Simulation summary

[r2SCAN] monoclinic Pd3Cu2Au4 (#12): mean interband ε2 from 800 to 2500 nm = 20